First-principles data

At the rev-vdW-DF2 level, MoHf$_2$Se$_3$Te$_3$ (space group P3m1) shows a unit cell volume of 230.0 Å³ and a number of formula units Z of 1. At the PET-OMat-S (machine-learned potential) level, SiGe (space group Pmma) shows a cell volume V (4 atoms) of 87.78 Å³ and a volume per atom of 21.95 Å³. According to PET-OMat-S (machine-learned potential), NaSbHf$_2$O$_6$ (space group I-42m) has a unit-cell volume (Z = 2) of 263.1 Å³. At the r²SCAN level, RaSc$_2$(SeO$_3$)$_4$ (space group P-1) shows a cell volume V (19 atoms) of 308.9 Å³ and a volume per atom of 16.26 Å³. At the PET-OMat-S (machine-learned potential) level, LaNiZnSi (space group R3m) shows a unit cell volume (hexagonal axes, 12 atoms) of 230.1 Å³. At the optB86b-vdW level, elemental phosphorus (space group R-3m) shows a unit cell volume (hexagonal axes, 21 atoms) of 340.0 Å³. According to r2SCAN+rVV10, 3R-tantalum carbosulfide (space group R-3m) has a conventional cell volume (hexagonal axes, 15 atoms) of 239.2 Å³. At the SOGGA level, Ni$_2$ZnGe (space group Fm-3m) shows a unit cell volume (16 atoms) of 185.9 Å³. At the r2SCAN+rVV10 level, Ti9Cd2Tl2Al2C5 (space group R3m) shows a cell volume (hexagonal axes) of 889.2 Å³, a number of formula units Z of 3 and a volume per atom of 14.82 Å³. At the PBE level, Tm2CoNi2 (space group Cmce) shows a unit cell volume of 336.4 Å³ and a number of atoms in the cell of 20. According to PBE, PtAuZn$_2$ (space group P4/mmm) has a unit cell volume (4 atoms) of 61.72 Å³. At the revTPSS level, NiCo2SiGe (space group P-6m2) shows a unit cell volume of 59.56 Å³ and a number of formula units Z of 1. At the PET-MAD-S 1.6 (machine-learned potential) level, MoRu$_4$Al$_3$ (space group Cmmm) shows a unit cell volume (Z = 4) of 437.8 Å³. At the r²SCAN level, ZrRuSi (space group Pnma) shows a volume of the conventional unit cell of 193.6 Å³ and a number of formula units Z of 4. According to PBEsol, Ti$_8$Zn (space group I4/mmm) has a unit cell volume of 291.4 Å³ and a number of formula units Z of 2. At the MACE-MPA-0 (machine-learned potential) level, Nb$_3$C$_2$ (space group P4/mbm) shows a unit cell volume of 122.9 Å³ and a number of atoms in the cell of 10.